[PBEsol] tetragonal Mg2CdZn2S5 in I-4m2: cell volume V (20 atoms) = 431.3 Å³
[r2SCAN] hexagonal Mg14ZnBi in P-6m2: cell volume V = 357.3 Å³, number of formula units Z = 1